Calculated properties

| Formula | Space group | System | Method | Remark | Result |
|---|---|---|---|---|---|
| Sr<sub>2</sub>ZnN<sub>2</sub> | #139 | conduction electrons | HSE06 + SOC | - | thermoelectric power at 900 K and a carrier density of 1e+18 cm⁻³ -651 μV/K; thermoelectric power at 900 K and a carrier density of 1e+19 cm⁻³ -457 μV/K; thermoelectric power at 900 K and a carrier density of 1e+20 cm⁻³ -288 μV/K; thermoelectric power at 900 K and a carrier density of 1e+21 cm⁻³ -177 μV/K |
| BaLaCuSe<sub>2</sub>S | #63 | conduction electrons | HSE06 + SOC | - | thermoelectric power at 900 K and a carrier density of 1e+18 cm⁻³ -557 μV/K; thermoelectric power at 900 K and a carrier density of 1e+19 cm⁻³ -360 μV/K; thermoelectric power at 900 K and a carrier density of 1e+20 cm⁻³ -174 μV/K |
| double half-Heusler Ti<sub>2</sub>Ni<sub>2</sub>InSb | - | conduction electrons | HSE06 + SOC | - | thermoelectric power at 900 K and a carrier density of 1e+18 cm⁻³ -176 μV/K; thermoelectric power at 900 K and a carrier density of 1e+19 cm⁻³ -279 μV/K; thermoelectric power at 900 K and a carrier density of 1e+20 cm⁻³ -295 μV/K; thermoelectric power at 900 K and a carrier density of 1e+21 cm⁻³ -126 μV/K |
| half-Heusler TaRuSb | - | free holes | r2SCAN + SOC | The undoped crystal's own electrons and holes change the coefficient by 10 μV/K or more up to 10¹⁹ per cm³ at 900 K, and the second set's often at heavier doping and lower temperature too. Those values hang on the gap, and on giving electrons and holes the same relaxation time. HSE06 gives these bands a gap of 1.27 eV | thermoelectric power at 900 K and a carrier density of 1e+18 cm⁻³ 121 μV/K; thermoelectric power at 900 K and a carrier density of 1e+19 cm⁻³ 543 μV/K; thermoelectric power at 900 K and a carrier density of 1e+20 cm⁻³ 375 μV/K; thermoelectric power at 900 K and a carrier density of 1e+21 cm⁻³ 196 μV/K |
| Zn<sub>2</sub>GeSiN<sub>4</sub> | #121 | free holes | r2SCAN + SOC | - | thermoelectric power at 900 K and a carrier density of 1e+18 cm⁻³ 805 μV/K; thermoelectric power at 900 K and a carrier density of 1e+19 cm⁻³ 607 μV/K; thermoelectric power at 900 K and a carrier density of 1e+20 cm⁻³ 409 μV/K; thermoelectric power at 900 K and a carrier density of 1e+21 cm⁻³ 218 μV/K |
| Ag<sub>2</sub>GeS<sub>3</sub> | #44 | free holes | r2SCAN + SOC | The undoped crystal's own electrons and holes change the coefficient by 10 μV/K or more up to 10¹⁹ per cm³ at 300 K, up to 10²⁰ at 600 K and up to 10²⁰ at 900 K, and the second set's often at heavier doping and lower temperature too. Those values, of which some even have their sign reversed, hang on the gap, and on giving electrons and holes the same relaxation time. r2SCAN usually makes a gap too narrow. HSE06 gives these bands a gap of 0.80 eV | thermoelectric power at 900 K and a carrier density of 1e+18 cm⁻³ -108 μV/K; thermoelectric power at 900 K and a carrier density of 1e+19 cm⁻³ -74 μV/K; thermoelectric power at 900 K and a carrier density of 1e+20 cm⁻³ 177 μV/K; thermoelectric power at 900 K and a carrier density of 1e+21 cm⁻³ 97 μV/K |
| double perovskite Ba<sub>2</sub>InTaO<sub>6</sub> | - | free holes | HSE06 + SOC | - | thermoelectric power at 900 K and a carrier density of 1e+18 cm⁻³ 874 μV/K; thermoelectric power at 900 K and a carrier density of 1e+19 cm⁻³ 676 μV/K; thermoelectric power at 900 K and a carrier density of 1e+20 cm⁻³ 478 μV/K; thermoelectric power at 900 K and a carrier density of 1e+21 cm⁻³ 280 μV/K |
| Ba(BF4)(PF6) | P-62m | holes | HSE06 + SOC | The holes are so heavy that they may hop rather than move in bands, which the calculation assumes | thermoelectric power at 900 K and a carrier density of 1e+18 cm⁻³ 885 μV/K; thermoelectric power at 900 K and a carrier density of 1e+19 cm⁻³ 686 μV/K; thermoelectric power at 900 K and a carrier density of 1e+20 cm⁻³ 488 μV/K; thermoelectric power at 900 K and a carrier density of 1e+21 cm⁻³ 290 μV/K |